| crystal | symmetry | theory | lowest zone-center optical phonon frequency (negative if imaginary) [1/cm] |
|---|---|---|---|
| V4Ir | C2/m | DFT (r2SCAN) | 144.4 |